Computed values

PBEsol run on rock-salt KCl [Fm-3m] finished: unit cell volume = 244.0 Å³, number of formula units Z = 4
LDA run on cubic Li₃Cd [Fm3̄m, No. 225] finished: cell volume (Z = 4) = 261.2 Å³
revPBE run on tetragonal LaAuSb₂ [P4/nmm, No. 129] finished: volume of the unit cell (8 atoms) = 217.1 Å³
r2SCAN run on cubic Ba₃SrS₄ [Pm3̄m, No. 221] finished: conventional cell volume = 256.7 Å³, number of atoms in the cell = 8